## CaO5Ti2 (space group Pbam, orthorhombic)
HSE06, on the structure from r2SCAN+rVV10 results
electronic permittivity in HSE06: 4.43

## TiSe3O8 (space group Ia-3)
HSE06, on the structure from r2SCAN+rVV10 results
electronic permittivity in HSE06: 4.63

## AlNOZn (space group P3m1, trigonal)
HSE06, on the structure from r2SCAN+rVV10 results
electronic permittivity in HSE06: 3.90